Simulation summary

jadeite (NaAlSi2O6) in C2/c, 600 K by DFT-r2SCAN -> median heat-carrier MFP 10 nm, median group velocity of heat-carrying phonons 4.4 km/s, median lifetime of heat-carrying phonons 2.4 ps
trigonal zinc manganese sulfide (Zn4MnS5) in P3m1, 600 K by DFT-r2SCAN -> median heat-carrier MFP 100 nm, median group velocity of heat-carrying phonons 2.5 km/s, median lifetime of heat-carrying phonons 40 ps
beta-indium monoselenide, 300 K by r²SCAN+rVV10 -> median heat-carrier MFP 95 nm, median group velocity of heat-carrying phonons 1.6 km/s, median lifetime of heat-carrying phonons 48 ps
rhombohedral ordered CaSn0.75Ge0.25N2 in R-3m, 300 K by DFT-r2SCAN -> median heat-carrier MFP 11 nm, median group velocity of heat-carrying phonons 3.8 km/s, median lifetime of heat-carrying phonons 2.9 ps
rock-salt BaSe in Fm-3m, at 300 K by r²SCAN+rVV10 -> median heat-carrier MFP 41 nm, median group velocity of heat-carrying phonons 1.8 km/s, median lifetime of heat-carrying phonons 20 ps
monoclinic rubidium copper trichloride (RbCuCl3) in C2/c, 300 K by r²SCAN+rVV10 -> median heat-carrier MFP 7.1 nm, median group velocity of heat-carrying phonons 1.7 km/s, median lifetime of heat-carrying phonons 3.8 ps
orthorhombic erbium gallium sulfide (Er3GaS6) in Cmc21, 600 K by DFT-r2SCAN -> median heat-carrier MFP 29 nm, median group velocity of heat-carrying phonons 2.4 km/s, median lifetime of heat-carrying phonons 12 ps
Sr2MnAs2 in Ibam, at 600 K by r²SCAN+rVV10 -> median heat-carrier MFP 12 nm, median group velocity of heat-carrying phonons 2.2 km/s, median lifetime of heat-carrying phonons 4.8 ps
YSi2 in P6/mmm, at 300 K by DFT-r2SCAN -> median heat-carrier MFP 5.1 nm, median group velocity of heat-carrying phonons 3.1 km/s, median lifetime of heat-carrying phonons 1.2 ps
orthorhombic strontium aluminum ruthenium oxide (Sr4AlRuO8) in Cmmm, 600 K by DFT-r2SCAN -> median heat-carrier MFP 16 nm, median group velocity of heat-carrying phonons 3.5 km/s, median lifetime of heat-carrying phonons 4.8 ps
tetragonal calcium hydride iodide (CaHI) in P4/nmm, 600 K by r²SCAN+rVV10 -> median heat-carrier MFP 17 nm, median group velocity of heat-carrying phonons 2.1 km/s, median lifetime of heat-carrying phonons 7.1 ps
orthorhombic lanthanum disulfide, 600 K by DFT-r2SCAN -> median heat-carrier MFP 11 nm, median group velocity of heat-carrying phonons 2.6 km/s, median lifetime of heat-carrying phonons 4.2 ps
Rh(SO4)F in P-1, at 300 K by DFT-r2SCAN -> median heat-carrier MFP 59 nm, median group velocity of heat-carrying phonons 3.3 km/s, median lifetime of heat-carrying phonons 15 ps
monoclinic Ag2In2GeO6 in C2/m, 300 K by DFT-r2SCAN -> median heat-carrier MFP 49 nm, median group velocity of heat-carrying phonons 3.1 km/s, median lifetime of heat-carrying phonons 17 ps
rhombohedral barium nickel chromium oxide (BaNiCr2O8) in R-3, 300 K by r²SCAN+U -> median heat-carrier MFP 16 nm, median group velocity of heat-carrying phonons 2.3 km/s, median lifetime of heat-carrying phonons 5.9 ps
tetragonal ordered CuIn0.5Ga0.5S2 in I-4, 300 K by DFT-r2SCAN -> median heat-carrier MFP 160 nm, median group velocity of heat-carrying phonons 2.5 km/s, median lifetime of heat-carrying phonons 63 ps